Calculated properties

We ran r2SCAN with HSE06 band edges on Pt vacancy in RbPt2S3 (space group R-3m) (site 9e at 0.5 0 0, in the growth that favours it most) (remark: further charges may be stable) and found that its formation energy (E$_F$ = E$_g$/2) is 1.41 eV.

We ran r2SCAN with HSE06 band edges on Sb replacing Ge in tetragonal ordered BeSn$_{0.5}$Ge$_{0.5}$As$_2$ (space group I$\bar{4}$, No. 82) (in the growth that favours it most) and found that its formation energy (E$_F$ = E$_g$/2) is 0.83 eV.